Calculated properties

Formula, Space group, Functional, Result
Br8K3Tl5, R-3m, r2SCAN+rVV10, maximum phonon wavenumber 152 cm⁻¹; highest Γ-point LO phonon wavenumber 152 cm⁻¹; first moment of the normalized phonon density of states 70 cm⁻¹; Debye temperature from the mean phonon frequency 135 K; widest phononic band gap 9 cm⁻¹; zero-point energy 13.1 meV atom⁻¹
AlS5Y6, C2/m, DFT-r2SCAN, interband part of Im ε(ω) at a photon energy of 3 eV 5.6; interband part of Im ε(ω) at a photon energy of 5 eV 4.7